First-principles data

ScTiB2C in R3m, No. 160; r²SCAN; formation energy per atom: -0.88 eV/atom